DFT results

According to r²SCAN, Zr3In [I4/mmm] has an Im ε_inter at ħω = 0.5 eV of 63, an Im ε_inter at ħω = 0.75 eV of 52, an Im ε_inter at ħω = 1 eV of 41, an Im ε_inter at ħω = 1.25 eV of 32, an Im ε_inter at ħω = 1.5 eV of 23 and an Im ε_inter at ħω = 2 eV of 23.